PBEsol+DMFT run on W2RuCo3 (space group R-3m) finished: electronic specific heat coefficient = 32.820 mJ/(mol K²)
PBEsol+DMFT run on MnFe2Hf3Sb6 (space group P-31m) finished: electronic specific heat coefficient = 21.94 mJ/(mol K²)
PBEsol+DMFT run on Pd7Pb (space group Fm-3m) finished: electronic specific heat coefficient = 18.616 mJ/(mol K²)
PBEsol+DMFT run on W3VSe8 (space group P-6m2), +0.8% biaxial strain in the (10-10) plane finished: electronic specific heat coefficient = 15.10 mJ/(mol K²)
PBEsol+DMFT run on Cr3Sn (space group Pm-3n) finished: electronic specific heat coefficient = 12.988 mJ/(mol K²)
PBEsol+DMFT run on CNb2 (space group P-3m1) finished: electronic specific heat coefficient = 2.898 mJ/(mol K²) [experimental value: NbC0.5 (alloy, orthorhombic): Sommerfeld coefficient 0.839 mJ/(mol K²)]
PBEsol+DMFT run on Hf2MoAg (space group P4/mmm) finished: electronic specific heat coefficient = 7.744 mJ/(mol K²)
PBEsol+DMFT run on ScRuRhGa (space group F-43m) finished: electronic specific heat coefficient = 6.628 mJ/(mol K²)
PBEsol+DMFT run on Ir6NiGa5 (001) surface (space group Immm), 12.7 Å thick film finished: electronic specific heat coefficient = 22.82 mJ/(mol K²)
PBEsol+DMFT run on Mn4CoPdNi2 (space group Cmmm), at 10 GPa finished: electronic specific heat coefficient = 61.456 mJ/(mol K²)
PBEsol+DMFT run on Li3CuCl6 (space group R3) finished: electronic specific heat coefficient = 62.48 mJ/(mol K²)
PBEsol+DMFT run on CrIr5, slab model of the (10-10) surface, approximately 12 Å in thickness, {11-20}-oriented with respect to the parent hexagonal axes finished: electronic specific heat coefficient = 23.376 mJ/(mol K²)